DFT results

We ran TM on trigonal ScGa5B2N8 in P3m1 (remark: doubtful: the cell isn't fully relaxed) and found that its volume of the unit cell is 167.1 Å³ and its number of formula units Z is 1.